Computed values

rVV10 gives C8H26In2N4 [P-1, #2] a volume of the conventional unit cell (40 atoms) of 355.5 Å³.
MACE-MPA-0 (machine-learned potential) predicts that HfGeSiO6 [P2, #3] has a volume of the conventional unit cell (Z = 1) of 164.3 Å³.
MACE-MPA-0 (machine-learned potential) gives Hf2Fe2Ir4Co3NiGa4 [Fmm2, #42] a volume of the conventional unit cell of 897.0 Å³ and a number of formula units Z of 4.
r2SCAN meta-GGA gives BiTcO5 [P212121, #19] a volume of the conventional unit cell (Z = 4) of 496.2 Å³.
r2SCAN meta-GGA gives Li5Ga2Al3O10 [C2/m, #12] a volume of the conventional unit cell of 332.8 Å³, a number of formula units Z of 2 and a volume per atom of 8.320 Å³.
HSE06+D3 gives SnZrBr6 [C2/m, #12] a volume of the conventional unit cell of 553.4 Å³, a number of atoms in the cell of 16 and a volume per atom of 34.59 Å³.
BEEF-vdW predicts that YNi4InAl2 [C2/m, #12] has a volume of the conventional unit cell (Z = 2) of 256.5 Å³.
HSE06 hybrid DFT gives Ta3Y2S6 [R32] a volume of the conventional unit cell (hexagonal axes, Z = 3) of 615.3 Å³ and a volume per atom of 18.65 Å³.
r2SCAN meta-GGA predicts that KCu2O3 [I41/amd, #141] has a volume of the conventional unit cell (Z = 4) of 329.0 Å³.
r2SCAN meta-GGA gives Mg2Cd2ZnSe5 [Imm2, #44] a volume of the conventional unit cell of 530.0 Å³ and a number of formula units Z of 2.
DFT (PBEsol) predicts that YAgS2 [Pmm2, #25] has a volume of the conventional unit cell (4 atoms) of 80.40 Å³.
r2SCAN meta-GGA predicts that BaSr12Ca3 [P4/mmm, #123] has a volume of the conventional unit cell of 878.1 Å³ and a number of formula units Z of 1.
DFT (PBEsol) gives Cs6RbKCu4P4 [Cm, #8] a volume of the conventional unit cell of 967.4 Å³ and a number of formula units Z of 2.
r2SCAN meta-GGA gives Re2Os5C [P-6m2, #187] a volume of the conventional unit cell (8 atoms) of 104.8 Å³.
HSE06+D3(BJ) predicts that Ga4TeSe2S [Pm, #6] has a volume of the conventional unit cell of 195.1 Å³ and a number of formula units Z of 1.
DFT (PBEsol) predicts that LaInSi [P63/mmc, #194] has a volume of the conventional unit cell of 146.2 Å³, a number of atoms in the cell of 6 and a volume per atom of 24.37 Å³.
optB88-vdW predicts that CsCu4S3 [P4/mmm, #123] has a volume of the conventional unit cell (Z = 1) of 152.9 Å³ and a volume per atom of 19.11 Å³.
SevenNet-0 (machine-learned potential) predicts that Mg2HfSnO6 [P4/mmm, #123] has a volume of the conventional unit cell (Z = 1) of 132.3 Å³ and a volume per atom of 13.23 Å³.
r2SCAN+D4 gives tellurantimony (Sb2Te3) a volume of the conventional unit cell (hexagonal axes, 15 atoms) of 496.6 Å³.
PET-OMat-S (machine-learned potential) predicts that TaIrCo2 [P4/mmm] has a volume of the conventional unit cell of 52.53 Å³ and a number of formula units Z of 1.
optB86b-vdW predicts that SiI4 [Pa-3, #205] has a volume of the conventional unit cell of 1643 Å³ and a number of formula units Z of 8.
rVV10 predicts that NbSnS2Se2 [P-3m1, #164] has a volume of the conventional unit cell (Z = 1) of 138.5 Å³.
DFT (PBE) predicts that T2-MgAl2C2 [P-3m1, #164] has a volume of the conventional unit cell (5 atoms) of 58.16 Å³.
PET-MAD-S 1.6 (machine-learned potential) gives RhGeS [P21/c, #14] a volume of the conventional unit cell (12 atoms) of 199.2 Å³.